First-principles data

r2SCAN gives Mg2HgCdS4 (space group I-42m) (remark: signs depend on the cell's orientation) an ionic Pockels coefficient r41 of 2.39 pm/V and an ionic Pockels coefficient r63 of 1.63 pm/V.
r²SCAN and r²SCAN+rVV10 predicts that orthorhombic SrAu2SnSe4 (space group I222) (remark: signs depend on the cell's orientation) has an ionic Pockels coefficient r41 of 1.07 pm/V, an ionic Pockels coefficient r52 of 0.32 pm/V and an ionic Pockels coefficient r63 of -0.19 pm/V.
r²SCAN and r²SCAN+rVV10 gives hexagonal InS (space group P-6m2) (remark: signs depend on the cell's orientation) an ionic Pockels coefficient r22 of 0.22 pm/V.
r²SCAN and r²SCAN+rVV10 predicts that Cd4ZnTe5 (space group R3m) (remark: signs depend on the cell's orientation) has an ionic Pockels coefficient r33 of 0.58 pm/V, an ionic Pockels coefficient r22 of -0.47 pm/V, an ionic Pockels coefficient r51 of -0.37 pm/V and an ionic Pockels coefficient r13 of -0.24 pm/V.
r2SCAN predicts that orthorhombic Rb6Si10O23 (space group Amm2) (remark: signs depend on the cell's orientation) has an ionic Pockels coefficient r42 of 1.20 pm/V, an ionic Pockels coefficient r33 of -1.07 pm/V, an ionic Pockels coefficient r23 of 0.78 pm/V, an ionic Pockels coefficient r51 of -0.12 pm/V and an ionic Pockels coefficient r13 of 0.02 pm/V.
r2SCAN gives orthorhombic NaNO2 (space group Imm2) (remark: signs depend on the cell's orientation) an ionic Pockels coefficient r23 of -0.05 pm/V, an ionic Pockels coefficient r42 of 0.70 pm/V, an ionic Pockels coefficient r33 of 0.13 pm/V, an ionic Pockels coefficient r51 of -0.09 pm/V and an ionic Pockels coefficient r13 of 0.09 pm/V.
r²SCAN and r²SCAN+rVV10 predicts that orthorhombic HgBeTe2 (space group Pna2_1) (remark: signs depend on the cell's orientation) has an ionic Pockels coefficient r33 of 2.62 pm/V, an ionic Pockels coefficient r23 of -2.79 pm/V, an ionic Pockels coefficient r51 of -1.62 pm/V, an ionic Pockels coefficient r42 of -1.05 pm/V and an ionic Pockels coefficient r13 of -0.91 pm/V.
r²SCAN and r²SCAN+rVV10 gives tetragonal MgZnSe2 (space group P-4m2) (remark: signs depend on the cell's orientation) an ionic Pockels coefficient r13 of 0.06 pm/V and an ionic Pockels coefficient r51 of -0.21 pm/V.